When CeRbTe₂ [R-3m] is calculated with r²SCAN+rVV10, the ΔH_f is -1.67 eV/atom.
When the (101) surface plane of MnNd₂N₃ [Immm] is calculated with r²SCAN, the surface energy per unit area is 1.45 J/m².
We ran HSE06 on the (010) surface of BeGeN2 [Pna21] (14.8 Å film) and found that its surface electron affinity is 2.80 eV.
We ran r²SCAN on the (10-10) surface plane of ZnCuRhMg₃Y₃ [P-6] (Zn termination above Y) and found that its workfunction is 3.57 eV.
When PbSi₅ [Fmm2] is calculated with AM05, the density of states N(E) averaged over approximately E_F ± 0.4 eV is 0.122 states/eV per atom.
When substitutional magnesium on the copper site in wurtzite-stannite CdCu₂SiS₄ (at the defect's most favorable μ limit) is calculated with r²SCAN with HSE06 band edges (remark: further charges may be stable), the defect formation energy with E_F halfway between the VBM and CBM is 0.81 eV.
We ran PET-OMat-S (machine-learned potential) on Al₂Ga₄Sb₃As₃ [P-4m2] and found that its lowest optical phonon frequency at Γ (imaginary shown as negative) is 42.99 cm⁻¹.
When Cu₂Pd₂V [C2/m] is calculated with r²SCAN, the PDOS(E_F) of vanadium 3d orbitals per eV per atom of V is 1.06, the PDOS(E_F) of palladium 4d orbitals per eV per atom of Pd is 0.22 and the PDOS(E_F) of copper 3d orbitals per eV per atom of Cu is 0.072.
We ran r²SCAN+D3(BJ)-ATM on In3Ga3Sb2AsP3 [Cm] and found that its ΔH_f is -0.29 eV/atom.
We ran r²SCAN+rVV10 on LaHBr₂ [P6₃/mmc] and found that its lanthanum electric field gradient (V_zz) is 8.81 ×10²¹ V/m², its asymmetry parameter of the electric field gradient at La is 0.00, its absolute value of the nuclear quadrupole coupling constant of lanthanum is 43.9 MHz, its highest nuclear quadrupole resonance frequency of lanthanum is 9.40 MHz, its hydrogen electric field gradient (V_zz) is -0.39 ×10²¹ V/m² and its asymmetry parameter of the electric field gradient at H is 0.00.
We ran HSE06 on amorphous Si₀.₆₃Sc₀.₂₉Al₀.₀₈O₁.₃₈₈N₀.₂₈₄ (remark: a learned potential made the glass) and found that its calculated bandgap energy with band tails included is 4.566 eV.
When a film of Pt₂Si (100) on CaZrO₃ (010), fit 4 is calculated with r²SCAN+rVV10 (remark: this method failed a lab check: work of separation), the ideal work of separation is 1.41 J/m².
We ran HSE06 on hydrogen at an interstitial site complexed with a vacant zirconium site in ordered Hf₀.₅Zr₀.₅O₂ [Pc] (ordered alloy) and found that its (3-/1-) level relative to the valence band maximum is 1.68 eV and its (3-/1-) level's depth below the conduction band minimum is 3.90 eV.
When C₉H₈Br₂O [P2₁/c] is calculated with r²SCAN+rVV10, the oxygen electric field gradient (V_zz) is -16.0 ×10²¹ V/m², the asymmetry parameter of the electric field gradient at O is 0.98, the absolute value of the nuclear quadrupole coupling constant of oxygen is 9.92 MHz and the highest nuclear quadrupole resonance frequency of oxygen is 2.63 MHz.
When VRhTe [F-43m] is calculated with WC, the ΔH_f is -0.15 eV/atom.
When cobalt dissolved at low concentration in dicalcium ruthenate [P2₁/c] is calculated with r²SCAN (remark: it replaces Ru; with a chemical potential of -0.4 eV for the replaced atom), the enthalpy of dissolution of the solute from its elemental form is -0.86 eV.
When ScIrPdAl [F-43m] is calculated with r²SCAN, the G-modulus is 29.7 GPa, the Young modulus is 84.2 GPa, the Poisson coefficient is 0.42, the calculated density is 9.97 g/cm^3, the inverse volume compressibility is 173 GPa and the A_U is 19.
When FeClF6 [P21] is calculated with r²SCAN+U+rVV10, the ΔH_f is -1.63 eV/atom.
When NiAgCsF₅ [Imma] is calculated with HSE06, the calculated smallest direct band-gap energy E_g,dir is 2.05 eV.
We ran r²SCAN on Ir₂BaO₆ [P-31m] and found that its net spin moment is 0.00 μ_B/atom.
When Pd₃CoTi₂Ge₃ [Amm2] is calculated with optB88-vdW, the density of states N(E) averaged over approximately E_F ± 0.2 eV is 0.856 states/eV per atom, the degree of spin polarisation around E_F is 10.20 % and the maximum spin magnetic moment on a single atom is 0.935 μ_B.
We ran r²SCAN+U on Mn₂Ni₆PbTe₃O₁₈ [P6₃/m] and found that its abs(m_spin) on Ni (SOC) is 1.68 μ_B and its abs(m_spin) on Mn (SOC) is 4.21 μ_B.
We ran HSE06 on Ti₂Zr₂GeSi [P4mm] (under biaxial strain of -1% in the (001) plane) (remark: without LO-TO splitting) and found that its highest Γ-point phonon frequency is 362 cm⁻¹.
When sapphire (alumina) is calculated with r²SCAN, the aluminum phonon band centre is 437 cm⁻¹ and the oxygen phonon band centre is 545 cm⁻¹.
We ran PET-OMat-S (machine-learned potential) on Sc2OsNi [P4/mmm] and found that its cell volume per atom is 16.4 A^3/atom.
When Ir₃Ti₅ [P6₃/mcm] is calculated with PBEsol, the density of states N(E) averaged over approximately E_F ± 0.4 eV is 1.044 states/eV per atom.
We ran r²SCAN on InAgPtMg [F-43m] and found that its wavelength at the reflectance minimum is 540 nm and its reflectance at the dip minimum is 34 %.
When AuBiOTe [P4/nmm] is calculated with r²SCAN, the K/μ is 2.36, the longitudinal sound velocity is 3.37 km s⁻¹, the shear wave velocity is 1.75 km s⁻¹, the average elastic wave velocity v_m is 1.96 km s⁻¹, the Debye temperature T_D is 211 K and the minimum lattice thermal conductivity is 0.50 W/m-K.
We ran r²SCAN shifted to the HSE06 gap on W₂CuLi₂O₈ [P-1] and found that its index of refraction at 589 nm for light polarized 45° from the c-axis is 2.07, its index of refraction at 589 nm for light polarized 46° from the c-axis is 2.09 and its real part of the refractive index at 589 nm with the electric field 34° off the b axis is 2.17.
When a neutral vacant vanadium site in monoclinic indium vanadate [C2/m] (4i site at (0.27, 0, 0.91), V-rich conditions) is calculated with r²SCAN, the unrelaxed E_form is 16.84 eV and the Δμ_tot is 1 μ_B.
Experiment gives BaTiO3 (P4mm) a Poisson's ratio of 0.3 (ceramic, poled, 5.55 g/cm3), a longitudinal speed of sound of 5.5 km/s (sample density 5.6 g/cm3) and a transverse speed of sound of 3.16 km/s (298 K, poled ceramic, constant D). When rhombohedral barium titanate is calculated with r²SCAN, the c33 is 247.9 GPa, the c44 is 43.35 GPa, the Poisson's ratio (Voigt–Reuss–Hill average) is 0.292, the polycrystalline longitudinal elastic wave velocity v_l is 5.705 km s⁻¹, the isotropic aggregate V_S is 3.095 km s⁻¹ and the Debye temperature (elastic) is 437.3 K.
We ran r²SCAN on MoNb₆Ti₂ [P-1] and found that its cell volume per atom is 17.5 A^3/atom.